DFT results

With DFT-r2SCAN, we obtain for CdBi2O [Pmna, no. 53] a formation enthalpy of -0.6 eV/atom.

With DFT-r2SCAN, we obtain for Sr3PtP4 [Immm] a formation enthalpy of -1.1 eV/atom.